Within DFT (r2SCAN), In₂Ga₃N₅ (space group R3m) is found to have an electron effective mass of 0.09 m_e.
An In-on-S antisite in CaIn₂S₄ (space group Cccm) (site 8l at 0.21 0.93 0) was studied in r²SCAN with HSE06 band edges (remark: further charges may be stable), where its emission width at 300 K (electron capture at charge +3) equals 0.38 eV.
Within GW (G₀W₀@HSE06), Mg₆SO₃Se₂ (space group P1) (at 3 GPa) is found to have a computed band gap of 4.84 eV.
Within DFT (r2SCAN), ScZrCSe (space group P3̄m1) is found to have a bulk modulus of 140 GPa.
Ti12TaSn3 (space group Pmmm) was studied in DFT (r2SCAN), where its net spin moment (with spin-orbit coupling) equals 5.45 μB per formula unit.
tetragonal Ta₃B₂(100) on hexagonal TaB₂(101̄2) was studied in r²SCAN+rVV10, where its work of separation equals 5.44 J/m², its shortest distance across equals 1.76 Å and its contact potential equals -0.74 eV.
Within r²SCAN+rVV10 with HSE06 band edges, the monoclinic GdNbO₄(110)/tetragonal CuGaS₂(101) heterojunction (remark: 4f levels left out) is found to have a valence offset (film less substrate) of -2.46 eV and a conduction offset (film less substrate) of 0.546 eV.
Within hybrid DFT (HSE06), PdWP2 (space group P63/mmc) is found to have a lowest optical phonon at the zone centre (negative if imaginary) of 68.64 cm⁻¹.